monoclinic CdZn2S3 (space group Cc), missing Cd atom (v(Cd)) by r2SCAN with HSE06 band edges -> (0/+2) thermodynamic transition level above the valence band edge 0.54 eV, (0/+2) thermodynamic transition level below the conduction band edge 2.28 eV, (−2/−1) thermodynamic transition level above the valence band edge 1.26 eV, (−2/−1) thermodynamic transition level below the conduction band edge 1.56 eV